formula	symmetry	functional	remark	result
Mo10Si5P	I422	DFT (r2SCAN)	-	conventional cell volume (Z = 2) 451.8 Å³; volume per atom 14.12 Å³
ZrTi2O6	C222	MACE-MPA-0 (machine-learned potential)	-	conventional cell volume 396.2 Å³; number of formula units Z 2
Si3C	R3m	DFT (r2SCAN)	doubtful: the k-mesh, or the interpolation on it, may be too coarse	conventional cell volume (hexagonal axes) 176.5 Å³; number of formula units Z 3; volume per atom 14.71 Å³
C17H20N2	P21	r²SCAN+rVV10	-	conventional cell volume 673.1 Å³; number of formula units Z 2; volume per atom 8.630 Å³
Cd7S3Te4	R3m	MACE-MPA-0 (machine-learned potential)	-	conventional cell volume (hexagonal axes, Z = 3) 1350 Å³
TiSiN2O	Cc	SevenNet-0 (machine-learned potential)	-	conventional cell volume 290.0 Å³; number of formula units Z 4; volume per atom 14.50 Å³
ordered AlSb0.75As0.25	P-43m	LAK	-	conventional cell volume 230.8 Å³; number of atoms in the cell 8; volume per atom 28.85 Å³
P2Se3S	Cm	r²SCAN+D3(BJ)	-	conventional cell volume 551.8 Å³; number of formula units Z 4
GdNbSiN4	Cc	DFT (r2SCAN)	-	conventional cell volume (Z = 4) 410.8 Å³
Hf2TiGeC4	P3m1	rSCAN	doubtful: the cell isn't fully relaxed	conventional cell volume 113.7 Å³; number of atoms in the cell 8
HfZrSeS5	Pm	PBE+D3(BJ)	-	conventional cell volume 164.7 Å³; number of formula units Z 1; volume per atom 20.59 Å³
KAuCl2	C2/m	GAM	-	conventional cell volume (Z = 2) 302.9 Å³
Rb3RhClF5	Cm	DFT (PBEsol)	-	conventional cell volume (Z = 2) 474.5 Å³; volume per atom 23.72 Å³
CaSnF6	R-3	r²SCAN+U	-	conventional cell volume (hexagonal axes, 24 atoms) 410.2 Å³
ScAgSe2	P-3m1	AM05	-	conventional cell volume 84.88 Å³; number of formula units Z 1; volume per atom 21.22 Å³
hexagonal ReB2	-	PBE+D3	-	conventional cell volume (Z = 2) 53.88 Å³
InGa2P2Bi	P3m1	DFT (LDA)	-	conventional cell volume 148.9 Å³; number of atoms in the cell 6; volume per atom 24.81 Å³
VCu2	Immm	DFT (PBEsol)	-	conventional cell volume 70.87 Å³; number of formula units Z 2
SrZn2Sb2	P-3m1	PBE+D3(BJ)	-	conventional cell volume 134.0 Å³; number of atoms in the cell 5
CdCo2Br6	C2/m	r²SCAN+U+rVV10	-	conventional cell volume (18 atoms) 529.0 Å³; volume per atom 29.39 Å³
Ag2HgSiS2Te2	Aem2	DFT (r2SCAN)	-	conventional cell volume 885.7 Å³; number of atoms in the cell 32
ordered Zr0.5Ti0.5B2	P6/mmm	DFT (r2SCAN)	-	conventional cell volume 56.34 Å³; number of atoms in the cell 6; volume per atom 9.390 Å³
Bi2CdS4	C2/m	r²SCANh	-	conventional cell volume (28 atoms) 706.4 Å³
Ba12TiO8(O2)6	P-4	DFT (r2SCAN)	-	conventional cell volume (33 atoms) 642.5 Å³; volume per atom 19.47 Å³